Ga2SiSe (space group Pna21) by hybrid DFT (HSE06) → unit cell volume 374.2 Å³, number of atoms in the cell 16
Pd2CuAl3 (space group P-3m1) by DFT (r2SCAN) → conventional cell volume (Z = 1) 82.79 Å³, volume per atom 13.80 Å³
ZrNbCB (space group P4/mmm) by MACE-MPA-0 (machine-learned potential) → volume of the conventional unit cell (4 atoms) 51.85 Å³
PbSe2 (space group I4/mcm) by GFN1-xTB (tight binding) → volume of the unit cell 279.5 Å³, number of formula units Z 4, volume per atom 23.29 Å³
Hf2AgPdCu2 (space group I4/mmm) by DFT (PBEsol) → volume of the conventional unit cell 382.9 Å³, number of atoms in the cell 24
Cd2Ga3AlIn2 (space group C2/m) by DFT (r2SCAN) → unit cell volume 334.8 Å³, number of formula units Z 2
SbNSe (space group P21/c) by r2SCAN+D3(BJ) (remark: doubtful: it relaxed to a cell whose proportions differ from the given one's by over 8%) → unit cell volume (12 atoms) 390.3 Å³, volume per atom 32.52 Å³
HfNi3 (space group Pmmn) by DFT (r2SCAN) → volume of the conventional unit cell (8 atoms) 101.6 Å³
BaSrTi2O6 (space group Imm2) by PET-MAD-S 1.6 (machine-learned potential) → conventional cell volume (20 atoms) 249.7 Å³, volume per atom 12.48 Å³
NaCl-type SrS by DFT (PBE) → unit-cell volume (Z = 4) 223.0 Å³
LiMg6Ga2AlTe9 (space group Cm) by r2SCAN+rVV10 → unit cell volume 2425 Å³, number of formula units Z 4
W4S2TeSe5 (space group Cm) by rVV10 (remark: doubtful: it relaxed to a cell whose proportions differ from the given one's by over 8%) → unit cell volume 511.6 Å³, number of formula units Z 2
NbPb7S2 (space group P-6m2) by r2SCAN+rVV10 → unit cell volume 268.6 Å³, number of formula units Z 1
Y3Li4Ge4 (space group Immm) by HISS → cell volume (Z = 2) 410.0 Å³
Bi4Ta3O14 (space group C2/c) by DFT (r2SCAN) → volume of the unit cell 1178 Å³, number of atoms in the cell 84
AlMnPd6 (space group P4/mmm) by DFT (PBEsol) → volume of the conventional unit cell 114.0 Å³, number of atoms in the cell 8
SnSiGeSe6 (space group C2) by DFT (PBEsol) → volume of the unit cell 979.9 Å³, number of formula units Z 4
K2PbCu(NO2)6 (space group Fmmm) by DFT (r2SCAN) → unit-cell volume 1204 Å³, number of atoms in the cell 88, volume per atom 13.68 Å³
ordered Si0.5Sn0.5 (space group I-4m2) by DFT (r2SCAN) → unit cell volume 86.15 Å³, number of atoms in the cell 4, volume per atom 21.54 Å³
PtMgIn (space group F-43m) by DFT (r2SCAN) → unit-cell volume 252.4 Å³, number of atoms in the cell 12
LaRhGa4Si2 (space group P4/mmm) by r2SCAN+SOC → unit cell volume 146.3 Å³, number of formula units Z 1
CaTiS3 (space group Pm-3m) by SevenNet-l3i5 (machine-learned potential) → volume of the conventional unit cell (Z = 1) 107.7 Å³
HfTi2GeC4 (space group P3m1) by DFT (PBEsol) → volume of the unit cell (8 atoms) 105.6 Å³
Mg3Ag4In (space group R-3m) by DFT (r2SCAN) → volume of the unit cell (hexagonal axes) 441.1 Å³, number of atoms in the cell 24
WSb3C8N8H20F24 (space group P1) by r2SCAN+rVV10 → unit-cell volume (Z = 1) 674.6 Å³
PtCrO4 (space group I41md) by DFT (r2SCAN) → volume of the conventional unit cell 244.3 Å³, number of formula units Z 4
CaHf3N4 (space group P63/mmc) by DFT (PBEsol) → unit cell volume (Z = 2) 192.3 Å³
RbKCd2P2 (space group P-3m1) by DFT (r2SCAN) → cell volume 173.3 Å³, number of formula units Z 1
MoPb3S6Se2 (space group C2/m) by PET-MAD-S 1.6 (machine-learned potential) → cell volume (Z = 2) 645.7 Å³
Zn3Al2Te6 (space group R3) by HSEsol → unit cell volume (hexagonal axes, 33 atoms) 971.5 Å³
InGa3Al2N6 (space group P31m) by hybrid DFT (HSE06) → unit cell volume 139.1 Å³, number of formula units Z 1
cubic Ba2CaWO6 by hybrid DFT (HSE06) → unit cell volume (Z = 4) 592.4 Å³, volume per atom 14.81 Å³